Calculated properties

Calculations on a single iridium impurity atom in WC-type NbN (P$\bar{6}$m2, no. 187) with r2SCAN meta-GGA (remark: it replaces Nb) yield a ΔH$_{sol}$ at saturation of 3.52 eV and a volume difference relative to the pure host of 0.4 Å³ per solute atom.
Calculations on a single aluminum impurity atom in orthorhombic EuZrSe$_{3}$ (Pnma, no. 62) with r2SCAN meta-GGA (remark: it replaces Zr) yield a ΔH$_{sol}$ at saturation of 0.52 eV and a volume difference relative to the pure host of -5.1 Å³ per solute atom.
With r2SCAN meta-GGA, we obtain for a single silicon impurity atom in β-V$_{2}$N (remark: it replaces V) a ΔH$_{sol}$ at saturation of 2.97 eV and a volume difference relative to the pure host of -0.4 Å³ per solute atom.
Calculations on a single indium impurity atom in hexagonal ZrP (P6$_{3}$/mmc, no. 194) with r2SCAN meta-GGA (remark: it replaces P) yield a ΔH$_{sol}$ at saturation of 1.03 eV and a volume difference relative to the pure host of 10.2 Å³ per solute atom.
Calculations on a single sulfur impurity atom in tetragonal FeNi$_{3}$ (I4/mmm, no. 139) with r2SCAN meta-GGA (remark: it replaces Ni) yield a ΔH$_{sol}$ at saturation of 1.57 eV and a volume difference relative to the pure host of 2.3 Å³ per solute atom.
Calculations on a single zirconium impurity atom in L12 Ni$_{3}$Pt (Pm$\bar{3}$m, no. 221) with r2SCAN meta-GGA (remark: it replaces Ni) yield a ΔH$_{sol}$ at saturation of 1.91 eV, a volume difference relative to the pure host of 10.1 Å³ per solute atom and an impurity magnetic moment of -0.1 Bohr magnetons.
Calculations on a dilute Sb solute in B20 MnSi (P213) with r2SCAN meta-GGA (remark: it replaces Si) yield a ΔH$_{sol}$ at saturation of 1.99 eV and a volume difference relative to the pure host of 9.3 Å³ per solute atom.
Calculations on a single strontium impurity atom in orthorhombic Ni$_{2}$Si (Pnma, no. 62) with r2SCAN meta-GGA (remark: it replaces Si) yield a ΔH$_{sol}$ at saturation of 4.02 eV and a volume difference relative to the pure host of 17.7 Å³ per solute atom.
Calculations on a single copper impurity atom in cubic Al$_{3}$TiN$_{4}$ (Pm$\bar{3}$m, no. 221) with r2SCAN meta-GGA (remark: it replaces Al) yield a ΔH$_{sol}$ at saturation of -0.42 eV and a volume difference relative to the pure host of 3.0 Å³ per solute atom.
Calculations on a single manganese impurity atom in hexagonal ZrRhSn (P$\bar{6}$2c, no. 190) with r2SCAN meta-GGA (remark: it replaces Sn) yield a ΔH$_{sol}$ at saturation of 0.38 eV, a volume difference relative to the pure host of -3.2 Å³ per solute atom and an impurity magnetic moment of 4.0 Bohr magnetons.
With r2SCAN meta-GGA, we obtain for a dilute substitutional vanadium impurity at the Ti site in δ-TiN a ΔH$_{sol}$ at saturation of 0.16 eV, a volume difference relative to the pure host of -0.8 Å³ per solute atom and an impurity magnetic moment of 1.4 Bohr magnetons.
Calculations on a single silver impurity atom in orthorhombic MoCoB (Pnma, no. 62) with r2SCAN meta-GGA (remark: it replaces Mo) yield a ΔH$_{sol}$ at saturation of 2.94 eV and a volume difference relative to the pure host of 2.7 Å³ per solute atom.
With r2SCAN meta-GGA, we obtain for a single silicon impurity atom in tetragonal Ce$_{2}$PtIn$_{8}$ (P4/mmm, no. 123) (remark: it replaces In) a ΔH$_{sol}$ at saturation of 0.78 eV and a volume difference relative to the pure host of -9.2 Å³ per solute atom.
Calculations on a single silicon impurity atom in cubic NaLuPd$_{6}$O$_{8}$ (Pm$\bar{3}$, no. 200) with r2SCAN meta-GGA (remark: it replaces Pd) yield a ΔH$_{sol}$ at saturation of 4.59 eV and a volume difference relative to the pure host of -3.7 Å³ per solute atom.
With r2SCAN+rVV10, we obtain for a dilute Cu solute in pyrite-type PtBi2 (Pa-3) (remark: it replaces Pt) a ΔH$_{sol}$ at saturation of 0.61 eV and a volume difference relative to the pure host of -1.2 Å³ per solute atom.
With r2SCAN meta-GGA, we obtain for a dilute substitutional B impurity at the N site (B$_{\mathrm{N}}$) in hexagonal GaTi$_{3}$N$_{2}$ (P6$_{3}$/mmc, no. 194) a ΔH$_{sol}$ at saturation of 0.50 eV and a volume difference relative to the pure host of 4.4 Å³ per solute atom.
Calculations on a single ruthenium impurity atom in orthorhombic TiCuGe (Pnma, no. 62) with r2SCAN meta-GGA (remark: it replaces Cu) yield a ΔH$_{sol}$ at saturation of 0.21 eV and a volume difference relative to the pure host of 2.7 Å³ per solute atom.
Calculations on a single silicon impurity atom in rock-salt ZrN (Fm$\bar{3}$m, no. 225) with r2SCAN meta-GGA (remark: it replaces Zr) yield a ΔH$_{sol}$ at saturation of 3.37 eV and a volume difference relative to the pure host of -6.5 Å³ per solute atom.
Calculations on a dilute Sc solute in YPd5Al2 (I4/mmm) with r2SCAN meta-GGA (remark: it replaces Y) yield a ΔH$_{sol}$ at saturation of 0.08 eV and a volume difference relative to the pure host of -5.7 Å³ per solute atom.
Calculations on a dilute substitutional F impurity at the S site (F$_{\mathrm{S}}$) in hexagonal NbS (P$\bar{6}$m2, no. 187) with r2SCAN meta-GGA yield a ΔH$_{sol}$ at saturation of 2.11 eV and a volume difference relative to the pure host of -1.2 Å³ per solute atom.
With r2SCAN meta-GGA, we obtain for a dilute Al solute in δ-TaN (Fm-3m) (remark: it replaces Ta) a ΔH$_{sol}$ at saturation of -0.48 eV and a volume difference relative to the pure host of -4.9 Å³ per solute atom.
Calculations on a single molybdenum impurity atom in L10 MnGa with r2SCAN meta-GGA (remark: it replaces Mn) yield a ΔH$_{sol}$ at saturation of 0.73 eV, a volume difference relative to the pure host of 2.3 Å³ per solute atom and an impurity magnetic moment of 0.3 Bohr magnetons.
Calculations on a single gallium impurity atom in hexagonal ZrMn$_{6}$Ge$_{6}$ (P6/mmm, no. 191) with r2SCAN meta-GGA (remark: it replaces Ge) yield a ΔH$_{sol}$ at saturation of 0.04 eV, a volume difference relative to the pure host of 0.5 Å³ per solute atom and an impurity magnetic moment of 0.1 Bohr magnetons.
With r2SCAN meta-GGA, we obtain for a dilute Sb solute in δ-AuSn (P63/mmc) (remark: it replaces Sn) a ΔH$_{sol}$ at saturation of 0.09 eV and a volume difference relative to the pure host of 1.7 Å³ per solute atom.
With r2SCAN meta-GGA, we obtain for an isolated P impurity in Ru₂DySi₂ (I4/mmm) (remark: it replaces Si) a ΔH$_{sol}$ at saturation of -0.10 eV and a volume difference relative to the pure host of -2.7 Å³ per solute atom.
With r2SCAN meta-GGA, we obtain for a single zinc impurity atom in cubic Ti$_{3}$AlC$_{4}$ (Pm$\bar{3}$m, no. 221) (remark: it replaces C) a ΔH$_{sol}$ at saturation of 0.96 eV and a volume difference relative to the pure host of 11.0 Å³ per solute atom.
Calculations on a single scandium impurity atom in L10 FePt (P4/mmm, no. 123) with r2SCAN meta-GGA (remark: it replaces Fe) yield a ΔH$_{sol}$ at saturation of 0.67 eV, a volume difference relative to the pure host of 6.2 Å³ per solute atom and an impurity magnetic moment of -0.1 Bohr magnetons.